According to DFT (PBEsol), ZrSiS (P4/nmm) has an energy of formation of -1.34 eV per atom. At the r2SCAN shifted to the HSE06 gap level, AgBS2 (I-42d) shows an onset of direct absorption at 1 per μm of 3.59 eV, a theoretical onset above band gap of 0.58 eV, an onset of direct absorption at 10 per μm of 3.94 eV, a direct absorption at 589 nm of 0.00 per μm and an efficiency of an ideal solar cell 0.5 μm thick by direct absorption of 0.8 %.